At the r²SCAN+U level, Fe4Mo3O14 (P42/mcm, no. 132) shows a net magnetization after relaxing the spin orientations of 0.25 T and an energy of the FM state above the lowest magnetic order (collinear or noncollinear) of 154 meV per magnetic atom.